triclinic C₁₄H₁₂O₂ in P1̄ by r2SCAN+rVV10 → electron DOS mass mde 6.8 m_0, effective density of states at the conduction band edge at room temperature 4.4e+20 per cm³, spacing of the two lowest CBs 0.00 eV, hole effective mass mp* 11 m_0, hole density-of-states effective mass 9.7 m_0, effective density of states for holes at room temperature 7.5e+20 per cm³
wülfingite (zinc dihydroxide) by r2SCAN → electron DOS mass mde 0.43 m_0, effective density of states at the conduction band edge at room temperature 7.2e+18 per cm³, spacing of the two lowest CBs 2.37 eV, hole effective mass mp* 3.5 m_0, hole density-of-states effective mass 5.2 m_0, effective density of states for holes at room temperature 2.9e+20 per cm³
monoclinic HgInVCl₆ in C2 by r2SCAN+U+rVV10 → electron DOS mass mde 9.6 m_0, effective density of states at the conduction band edge at room temperature 7.5e+20 per cm³, ΔE to next CB (same spin) 1.21 eV, hole effective mass mp* 2.9 m_0, hole density-of-states effective mass 4.1 m_0, effective density of states for holes at room temperature 2e+20 per cm³
monoclinic CaCoF₅ in C2/c by r2SCAN+U → electron DOS mass mde 25 m_0, effective density of states at the conduction band edge at room temperature 3.1e+21 per cm³, ΔE to next CB (same spin) 0.00 eV, hole effective mass mp* 4.7 m_0, hole density-of-states effective mass 11 m_0, effective density of states for holes at room temperature 9.4e+20 per cm³
Rb3Ac2PuSe6 in C2/m by r2SCAN+rVV10 → electron DOS mass mde 11 m_0, effective density of states at the conduction band edge at room temperature 9.3e+20 per cm³, ΔE to next CB (same spin) 0.00 eV, energy offset to the CBM of the other spin channel 0.81 eV, hole density-of-states effective mass 15 m_0, effective density of states for holes at room temperature 1.5e+21 per cm³
triclinic C₇H₁₃N₃O₃ in P1̄ by r2SCAN+rVV10 → electron DOS mass mde 6.2 m_0, effective density of states at the conduction band edge at room temperature 3.9e+20 per cm³, spacing of the two lowest CBs 0.04 eV, hole effective mass mp* 17 m_0, hole density-of-states effective mass 18 m_0, effective density of states for holes at room temperature 1.9e+21 per cm³
triclinic Pb₂(Se₂)(SeH)₂ in P1 by r2SCAN+rVV10 → electron DOS mass mde 0.64 m_0, effective density of states at the conduction band edge at room temperature 1.3e+19 per cm³, spacing of the two lowest CBs 1.03 eV, hole effective mass mp* 0.52 m_0, hole density-of-states effective mass 0.65 m_0, effective density of states for holes at room temperature 1.3e+19 per cm³
RbLiHo2O4 in Cmcm by r2SCAN → electron DOS mass mde 0.81 m_0, effective density of states at the conduction band edge at room temperature 1.8e+19 per cm³, spacing of the two lowest CBs 0.17 eV, hole effective mass mp* 4.4 m_0, hole density-of-states effective mass 7.5 m_0, effective density of states for holes at room temperature 5.2e+20 per cm³
pinchite (Hg₅O₄Cl₂) by r2SCAN → electron DOS mass mde 0.27 m_0, effective density of states at the conduction band edge at room temperature 3.6e+18 per cm³, spacing of the two lowest CBs 2.15 eV, hole effective mass mp* 1.5 m_0, hole density-of-states effective mass 4.3 m_0, effective density of states for holes at room temperature 2.2e+20 per cm³
triclinic Ac₂FeIrO₈ in P1̄ by r2SCAN+U → electron DOS mass mde 6.2 m_0, effective density of states at the conduction band edge at room temperature 3.9e+20 per cm³, ΔE to next CB (same spin) 0.05 eV, hole effective mass mp* 3.4 m_0, hole density-of-states effective mass 3.2 m_0, effective density of states for holes at room temperature 1.5e+20 per cm³
RbNpPo2 in R-3m by r2SCAN+rVV10 → electron DOS mass mde 1.1 m_0, effective density of states at the conduction band edge at room temperature 3e+19 per cm³, ΔE to next CB (same spin) 0.01 eV, hole effective mass mp* 0.63 m_0, hole density-of-states effective mass 1.5 m_0, effective density of states for holes at room temperature 4.6e+19 per cm³
monoclinic C₁₄H₁₂N₂O₆Zn in C2/c by r2SCAN+rVV10 → electron DOS mass mde 12 m_0, effective density of states at the conduction band edge at room temperature 1e+21 per cm³, spacing of the two lowest CBs 0.00 eV, hole density-of-states effective mass 31 m_0, effective density of states for holes at room temperature 4.3e+21 per cm³, ΔE(VB1–VB2) 0.00 eV
monoclinic copper difluoride in C2/m by r2SCAN → electron DOS mass mde 8.9 m_0, effective density of states at the conduction band edge at room temperature 6.7e+20 per cm³, ΔE to next CB (same spin) 0.00 eV, hole effective mass mp* 5.2 m_0, hole density-of-states effective mass 5.8 m_0, effective density of states for holes at room temperature 3.5e+20 per cm³
cubic Ba₂TbTaO₆ in Fm3̄m by r2SCAN → electron DOS mass mde 2.4 m_0, effective density of states at the conduction band edge at room temperature 9.4e+19 per cm³, spacing of the two lowest CBs 0.00 eV, hole effective mass mp* 2.3 m_0, hole density-of-states effective mass 7.4 m_0, effective density of states for holes at room temperature 5e+20 per cm³
tetragonal NiCoGeO₄ in P4₁22 by r2SCAN+U → electron DOS mass mde 0.37 m_0, effective density of states at the conduction band edge at room temperature 5.6e+18 per cm³, ΔE to next CB (same spin) 0.75 eV, hole effective mass mp* 2.9 m_0, hole density-of-states effective mass 2.8 m_0, effective density of states for holes at room temperature 1.2e+20 per cm³
Y2SiO5 in P21/c by r2SCAN → electron DOS mass mde 1.5 m_0, effective density of states at the conduction band edge at room temperature 4.7e+19 per cm³, spacing of the two lowest CBs 0.27 eV, hole effective mass mp* 3.6 m_0, hole density-of-states effective mass 7.2 m_0, effective density of states for holes at room temperature 4.8e+20 per cm³
NaNpO3 in Cc by r2SCAN → electron DOS mass mde 7.3 m_0, effective density of states at the conduction band edge at room temperature 4.9e+20 per cm³, ΔE to next CB (same spin) 0.00 eV, energy offset to the CBM of the other spin channel 0.40 eV, hole effective mass mp* 6.7 m_0, hole density-of-states effective mass 6.6 m_0
Li3NbS4 in I-43m by r2SCAN → electron DOS mass mde 2.6 m_0, effective density of states at the conduction band edge at room temperature 1.1e+20 per cm³, spacing of the two lowest CBs 0.00 eV, hole effective mass mp* 2.3 m_0, hole density-of-states effective mass 6.8 m_0, effective density of states for holes at room temperature 4.4e+20 per cm³
monoclinic Ca₃Th₂PuN₆ in C2/m by r2SCAN → electron DOS mass mde 8.5 m_0, effective density of states at the conduction band edge at room temperature 6.2e+20 per cm³, ΔE to next CB (same spin) 0.06 eV, hole effective mass mp* 2.3 m_0, hole density-of-states effective mass 2.9 m_0, effective density of states for holes at room temperature 1.3e+20 per cm³
monoclinic Al₂SiTe₆ in C2/c by r2SCAN+rVV10 → electron DOS mass mde 2.7 m_0, effective density of states at the conduction band edge at room temperature 1.1e+20 per cm³, spacing of the two lowest CBs 0.05 eV, hole effective mass mp* 1.4 m_0, hole density-of-states effective mass 2.3 m_0, effective density of states for holes at room temperature 8.5e+19 per cm³
C8H12FeKN8 in C2/c by r2SCAN+rVV10 → electron DOS mass mde 10 m_0, effective density of states at the conduction band edge at room temperature 8.1e+20 per cm³, ΔE to next CB (same spin) 0.00 eV, energy offset to the CBM of the other spin channel 3.23 eV, hole effective mass mp* 17 m_0, hole density-of-states effective mass 7.8 m_0
orthorhombic Ba₂MnAs₂ in Ibam by r2SCAN+rVV10 → electron DOS mass mde 0.53 m_0, effective density of states at the conduction band edge at room temperature 9.6e+18 per cm³, ΔE to next CB (same spin) 0.12 eV, hole effective mass mp* 1.0 m_0, hole density-of-states effective mass 1.6 m_0, effective density of states for holes at room temperature 5.3e+19 per cm³
Sr4RhTaO8 in Cmmm by r2SCAN → electron DOS mass mde 1.6 m_0, effective density of states at the conduction band edge at room temperature 5e+19 per cm³, spacing of the two lowest CBs 0.60 eV, hole effective mass mp* 2.0 m_0, hole density-of-states effective mass 4.4 m_0, effective density of states for holes at room temperature 2.3e+20 per cm³
monoclinic LaC₂BrO₆ in C2/c by r2SCAN → electron DOS mass mde 13 m_0, effective density of states at the conduction band edge at room temperature 1.1e+21 per cm³, spacing of the two lowest CBs 0.00 eV, hole effective mass mp* 22 m_0, hole density-of-states effective mass 20 m_0, effective density of states for holes at room temperature 2.3e+21 per cm³
monoclinic Ag₂NiGaF₈ in P2/m by r2SCAN+U → electron DOS mass mde 5.2 m_0, effective density of states at the conduction band edge at room temperature 3e+20 per cm³, ΔE to next CB (same spin) 3.44 eV, energy offset to the CBM of the other spin channel 2.73 eV, hole effective mass mp* 14 m_0, hole density-of-states effective mass 15 m_0
Sc2V3O8 in P-1 by r2SCAN+U → electron DOS mass mde 14 m_0, effective density of states at the conduction band edge at room temperature 1.4e+21 per cm³, ΔE to next CB (same spin) 0.09 eV, hole effective mass mp* 9.2 m_0, hole density-of-states effective mass 8.3 m_0, effective density of states for holes at room temperature 6e+20 per cm³
Bi3PoCl7 in P3m1 by r2SCAN+rVV10 → electron DOS mass mde 0.68 m_0, effective density of states at the conduction band edge at room temperature 1.4e+19 per cm³, spacing of the two lowest CBs 0.41 eV, hole effective mass mp* 3.6 m_0, hole density-of-states effective mass 5.3 m_0, effective density of states for holes at room temperature 3.1e+20 per cm³
trigonal Tl₃CdNi₂F₉ in P3̄m1 by r2SCAN+U → electron DOS mass mde 1.5 m_0, effective density of states at the conduction band edge at room temperature 4.8e+19 per cm³, ΔE to next CB (same spin) 0.68 eV, hole effective mass mp* 3.0 m_0, hole density-of-states effective mass 7.0 m_0, effective density of states for holes at room temperature 4.7e+20 per cm³
orthorhombic CsMgAlH₆ in Imma by r2SCAN → electron DOS mass mde 1.8 m_0, effective density of states at the conduction band edge at room temperature 5.9e+19 per cm³, spacing of the two lowest CBs 0.06 eV, hole effective mass mp* 1.1 m_0, hole density-of-states effective mass 2.4 m_0, effective density of states for holes at room temperature 9.3e+19 per cm³
monoclinic Tl₂AgTaS₄ in P2₁/c by r2SCAN+rVV10 → electron DOS mass mde 2.8 m_0, effective density of states at the conduction band edge at room temperature 1.2e+20 per cm³, spacing of the two lowest CBs 0.06 eV, hole effective mass mp* 0.98 m_0, hole density-of-states effective mass 2.2 m_0, effective density of states for holes at room temperature 7.9e+19 per cm³
monoclinic Li₂CoP₂O₇ in C2/c by r2SCAN+U → electron DOS mass mde 36 m_0, effective density of states at the conduction band edge at room temperature 5.5e+21 per cm³, ΔE to next CB (same spin) 0.06 eV, hole effective mass mp* 16 m_0, hole density-of-states effective mass 12 m_0, effective density of states for holes at room temperature 1.1e+21 per cm³
triclinic C₁₄H₁₆F₂O₂ in P1̄ by r2SCAN+rVV10 → electron DOS mass mde 6.2 m_0, effective density of states at the conduction band edge at room temperature 3.9e+20 per cm³, spacing of the two lowest CBs 0.04 eV, hole effective mass mp* 7.1 m_0, hole density-of-states effective mass 6.8 m_0, effective density of states for holes at room temperature 4.5e+20 per cm³